Computed values

1. Ba4Tc6O19 (100) surface (No. 197): r²SCAN surface formation energy 0.70 J m⁻²
2. ZrSi2O6 (11-1) surface (No. 15): r²SCAN surface formation energy 1.00 J m⁻²
3. Mg4Po3Se (001) surface (No. 121): r²SCAN surface formation energy 0.46 J m⁻²
4. zinc-blende MnN (F-43m), (110) surface: r²SCAN surface formation energy 1.40 J m⁻²
5. BaLa2O4 (311) surface (No. 227): r²SCAN+rVV10 surface formation energy 0.97 J m⁻²
6. Y4Al2O9 (P21/c), (20-1) surface, ending in Y4Al2O9 over Y4Al2O9: r²SCAN surface formation energy 1.41 J m⁻²
7. Cs2PtHg (11-20) surface (No. 164): r²SCAN surface formation energy 0.23 J m⁻²
8. Ca4Ti4O11 (010) surface (No. 1): r²SCAN+rVV10 surface formation energy 1.29 J m⁻²
9. PtIn (C2/m), (40-1) surface: r²SCAN surface formation energy 1.15 J m⁻²
10. Ag2CdSiSe3S (Pmn21), (010) surface: r²SCAN surface formation energy 0.17 J m⁻²
11. Au4Ag5In (100) surface (No. 12), 21.7-Å-thick slab: GGA-PBEsol surface formation energy 1.18 J m⁻²
12. BiIn2O3F3 (100) surface (No. 57): r²SCAN+rVV10 surface formation energy 0.38 J m⁻²